Calculated properties

When La$_3$N$_2$Br (P6$_3$/mmc, hexagonal) is calculated with r2SCAN, the mean Bader basin volume (La) is 22.4 Å³, the mean Bader basin volume (N) is 16.2 Å³ and the mean Bader basin volume (Br) is 31.6 Å³.
We ran r2SCAN+U+rVV10 on MoOF3 (Cm) and found that its mean Bader basin volume (Mo) is 9.4 Å³, its mean Bader basin volume (O) is 13.1 Å³ and its mean Bader basin volume (F) is 13.2 Å³.
We ran r2SCAN on La$_5$Au$_3$ (C2/m, monoclinic) and found that its mean Bader basin volume (La) is 27.0 Å³ and its mean Bader basin volume (Au) is 35.3 Å³.
We ran r2SCAN on Mg$_3$BiN (Pm$\bar{3}$m, cubic) and found that its mean Bader basin volume (Mg) is 5.9 Å³, its mean Bader basin volume (Bi) is 46.2 Å³ and its mean Bader basin volume (N) is 21.1 Å³.
We ran r2SCAN on YScAg (I4mm, tetragonal) and found that its mean Bader basin volume (Y) is 22.0 Å³, its mean Bader basin volume (Sc) is 17.5 Å³ and its mean Bader basin volume (Ag) is 31.6 Å³.
We ran r2SCAN+U on MnTiV2O6 (P1) and found that its mean Bader basin volume (Mn) is 9.7 Å³, its mean Bader basin volume (Ti) is 7.0 Å³, its mean Bader basin volume (V) is 8.0 Å³ and its mean Bader basin volume (O) is 12.1 Å³.
When Pd$_6$In$_3$Ga (P2$_1$/m, monoclinic) is calculated with r2SCAN, the mean Bader basin volume (Pd) is 17.4 Å³, the mean Bader basin volume (In) is 15.7 Å³ and the mean Bader basin volume (Ga) is 12.2 Å³.
When FeRh2Ir8 (C2/m) is calculated with r2SCAN, the mean Bader basin volume (Fe) is 9.1 Å³, the mean Bader basin volume (Rh) is 12.9 Å³ and the mean Bader basin volume (Ir) is 14.8 Å³.